r2SCAN meta-GGA gives Cu3NiTi2 (Fddd) a product of resistivity and electron mean free path along the least favourable axis of 46.2 ×10⁻¹⁶ Ω m².
DD-RSH-CAM predicts that As on Al's site in zinc-blende AlAs (F-43m) has a (+/2+) double donor level above the valence band of 0.80 eV, a (+/2+) double donor level below the conduction band of 1.44 eV, a (0/+) donor level above the valence band of 1.28 eV and a donor ionization energy (0/+) of 0.97 eV.
r2SCAN meta-GGA predicts that Au5Ag (Amm2) has a total DOS at the Fermi energy calculated with SOC of 0.27 per eV per atom.
r2SCAN meta-GGA predicts that Ca2NiCu3Ge4 (P-4m2) has a DOS at EF of 0.46 per eV per atom.
r2SCAN meta-GGA gives Mn3Pd (Pm-3n) a volumetric mass density of 7.64 g/cm³, an energy relative to the most stable decomposition products of 38 meV per atom, an atomisation energy per atom of 3.69 eV/atom and a Fermi-level density of states of 0.44 per eV per atom.
r2SCAN+rVV10 gives Ba4Rh (Cmce) a heat of formation of -0.17 eV/atom.
r2SCAN meta-GGA predicts that FeGe2 (I4/mcm) (+2.4% biaxial strain in the (110) plane, other dimensions held) has a lowest optical phonon frequency at Γ (imaginary shown as negative) of 116.0 1/cm.
r2SCAN+rVV10 predicts that C12H14N2O3 (P-1) has a shortest C–H bond length of 1.08 Å, a shortest C–O bond length of 1.22 Å, a shortest O–N bond length of 1.23 Å, a shortest C–N bond length of 1.36 Å and a shortest C–C bond length of 1.37 Å.
r2SCAN meta-GGA predicts that Pt5Ge (C2/m) (remark: metallic, and in good metals electrons carry most of the heat) has a K/μ of 4.49, a longitudinal wave velocity of 4.03 km/s, a shear wave velocity of 1.67 km/s, a mean sound velocity vm of 1.89 km/s, a Debye temperature (ΘD) of 226 K and a glass limit of κ_lat of 0.66 W m⁻¹ K⁻¹.
r2SCAN with HSE06 band edges predicts that a Hf-site vacancy in rutile hafnium oxide (in the growth environment that most promotes this defect) (remark: further charges may be stable) has a formation energy E_f of the defect with charge +1 for a Fermi level at the top of the valence band of 7.02 eV, a formation energy E_f of the defect with charge 0 for a Fermi level at the top of the valence band of 8.34 eV, a formation energy E_f of the defect with charge -1 for a Fermi level at the top of the valence band of 9.54 eV, a formation energy E_f of the defect with charge -2 for a Fermi level at the top of the valence band of 11.30 eV and a formation energy E_f of the defect with charge -4 for a Fermi level at the top of the valence band of 13.21 eV.
r2SCAN meta-GGA predicts that Zn2SrBa (P4/mmm) has a V/N of 31.5 A^3/atom.
r2SCAN meta-GGA gives a (011)-oriented surface of CuMnP2O8 (P2_1/m) (O termination above Cu and O) a specific surface energy of 0.67 J/m2.
r2SCAN+U predicts that HfV2F8 (C2/m) (remark: without LO-TO splitting) has an ω_max(Γ) of 629 1/cm.
HSE06+SOC gives electrons as charge carriers in Al5W (P6_322) a peak relaxation-time-normalized power factor at 900 K of 0.33 ×10¹⁰ W/(m K² s).
r2SCAN meta-GGA predicts that amorphous Fe72P12B11W5 (remark: a learned potential made the glass; this method failed its lab check) has a phonon thermal conductivity at room temperature of 0.79 W m⁻¹ K⁻¹.
r2SCAN+SOC predicts that hole carriers in ZnP (Pbca) (remark: The undoped crystal's own electrons and holes change the coefficient by 10 μV/K or more up to 10¹⁸ per cm³ at 900 K, and the second set's often at heavier doping and lower temperature too. Those values hang on the gap, and on giving electrons and holes the same relaxation time. r2SCAN usually makes a gap too narrow. HSE06 gives these bands a gap of 1.41 eV) has a Seebeck coefficient (1e+18 cm⁻³ doping, 300 K) of 464 uV/K, a Seebeck coefficient (1e+19 cm⁻³ doping, 300 K) of 269 uV/K, a Seebeck coefficient (1e+20 cm⁻³ doping, 300 K) of 99 uV/K and a Seebeck coefficient (1e+21 cm⁻³ doping, 300 K) of 23 uV/K.
r2SCAN+rVV10 predicts that MgSb2Se4 (Cmc2_1) has a theoretical minimum direct band gap of 1.45 eV and a theoretical Eg (with SOC) of 1.21 eV.
r2SCAN meta-GGA predicts that ZnMnSnS4 (Imma) has a number of electrons in occupied 3d states per Zn atom of 10, an occupied Zn 3d band centre relative to EF of -7.36 eV, a number of electrons in occupied 3d states per Mn atom of 5.3, an occupied Mn 3d band centre relative to EF of -2.94 eV, a number of electrons in occupied 5s states per Sn atom of 1.2 and an occupied Sn 5s band centre relative to EF of -9.06 eV.
r2SCAN+rVV10 and r2SCAN gives ZnGeSe2 (P3m1) a largest squared electromechanical coupling factor for thickness-shear vibration of 5.6 %, a highest e31,f under substrate clamping of 0.73 C/m² and an energy harvesting figure of merit in the optimum orientation of 2.1 GPa.
r2SCAN+rVV10 gives La5Sn2P2 (Cmce) an imaginary part of the interband dielectric function at 3 eV of 12 and an imaginary part of the interband dielectric function at 5 eV of 8.1.
r2SCAN meta-GGA predicts that In2Sr3Si4 (C2/m) has an elastic stiffness constant C46 of 0.7 GPa.
r2SCAN meta-GGA gives VFeGa (I4mm) a heat of formation of -0.12 eV/atom.
r2SCAN+rVV10 predicts that La4S3 (R-3m) has an imaginary part of the interband dielectric function at 3 eV of 4.8 and an imaginary part of the interband dielectric function at 5 eV of 4.5.
r2SCAN meta-GGA gives PrHo3S6 (P21/m) a density of states effective mass for electrons of 0.80 m₀, an effective conduction band density of states (300 K) of 1.8e+19 per cm³, an energy difference between the first and second conduction bands of 0.62 eV, a mh* of 0.74 m₀, an effective hole mass for density of states calculations of 0.97 m₀ and an effective valence band density of states (300 K) of 2.4e+19 per cm³.
r2SCAN with HSE06 band edges gives the epitaxial SrZr0.75Ti0.25O3–Ge(100) interface, with 0 added O atoms (remark: this method failed its lab check) a VBO (Ge − SrZr0.75Ti0.25O3) of 2.99 eV and a CBM of SrZr0.75Ti0.25O3 above the VBM of Ge of 1.30 eV.
r2SCAN meta-GGA gives Ga3In2 (Fdd2) a lightness (L*) of 94, a CIE 1976 a* coordinate of 0.00, a b* (CIELAB color) of 0.00 and a C* (CIELAB color) of 0.00.
r2SCAN+rVV10 gives a Pnma Co2Si(001)/P6_3/mmc Ru(0001) stack a separation work of 4.66 J/m2, a shortest interatomic distance across the interface of 2.37 Å and a ΔΦ (Co2Si relative to Ru) of -0.408 eV.
r2SCAN+D3(BJ) predicts that C2N4O4Te3 (C2/c) has a theoretical band gap Eg of 0.71 eV.
r2SCAN with HSE06 band edges gives Al on the Zr site in zirconia (ZrO2) (P4_2/nmc) (in the growth environment that most promotes this defect) a formation energy E_f of the defect with charge +2 for a Fermi level at the top of the valence band of -0.38 eV, a formation energy E_f of the defect with charge +1 for a Fermi level at the top of the valence band of 0.75 eV, a formation energy E_f of the defect with charge 0 for a Fermi level at the top of the valence band of 2.60 eV and a formation energy E_f of the defect with charge -1 for a Fermi level at the top of the valence band of 3.61 eV.
r2SCAN meta-GGA gives BaLaCu2O5 (P4/mmm) an electric field gradient (EFG) Vzz at barium nuclei of 7.95 ×10²¹ V/m², an EFG asymmetry parameter η at the Ba site of 0.00, an absolute value of eQV_zz/h at the barium nucleus of 45.4 MHz, a highest ν_NQR(Ba) of 22.7 MHz, an electric field gradient (EFG) Vzz at lanthanum nuclei of -11.8 ×10²¹ V/m² and an EFG asymmetry parameter η at the La site of 0.00.
r2SCAN+rVV10 with HSE06 band edges predicts that the F-43m InAs(110)/Pn-3m Cu2O(110) interface has a VBO (InAs − Cu2O) of 0.364 eV and a CBO (InAs − Cu2O) of -1.30 eV.
r2SCAN+rVV10 with HSE06 band edges gives the R-3 La4Ti3O12(10-14)/Cmc2_1 SrBi2Ta2O9(100) interface a VBO (La4Ti3O12 − SrBi2Ta2O9) of -0.03 eV and a CBO (La4Ti3O12 − SrBi2Ta2O9) of 0.73 eV.